When Ni4Co [R-3m, #166] is calculated with PBEsol, the unit cell volume (hexagonal axes) is 155.6 Å³ and the number of formula units Z is 3. We ran r2SCAN on Pb12O17 [P1, #1] and found that its unit cell volume is 516.2 Å³ and its number of atoms in the cell is 29. When PtSTe [P3m1, #156] is calculated with PBE+D3(BJ), the cell volume is 60.32 Å³ and the number of formula units Z is 1. We ran r2SCAN on ScLuS2O6ClF [Pm, #6] and found that its volume of the conventional unit cell is 195.5 Å³ and its number of formula units Z is 1. When PbBe15Se8S8 [Fmm2] is calculated with r2SCANh, the conventional cell volume (Z = 4) is 2139 Å³. We ran LDA on Ga3PAsSb [Cm, #8] and found that its conventional cell volume is 556.0 Å³ and its number of formula units Z is 4. When AlO(OH)·H2O [P21, #4] is calculated with r2SCAN+D4, the unit-cell volume (Z = 2) is 106.3 Å³. We ran PET-OMAD-S (machine-learned potential) on AlInBSb3 [Pmn21, #31] and found that its cell volume V is 315.0 Å³ and its number of formula units Z is 2. When HfAs2O7 [Cc, #9] is calculated with r2SCAN, the conventional cell volume is 586.4 Å³ and the number of formula units Z is 4. When Ca3Cd [Fm-3m] is calculated with PET-OMat-S (machine-learned potential), the volume of the conventional unit cell (16 atoms) is 531.3 Å³. We ran MACE-MPA-0 (machine-learned potential) on Ba4AsSe2 [Cmcm, #63] and found that its volume of the unit cell is 1111 Å³ and its number of formula units Z is 4. We ran r2SCAN on IrMg2H7 [R-3m, #166] and found that its volume of the unit cell (hexagonal axes, Z = 3) is 303.3 Å³.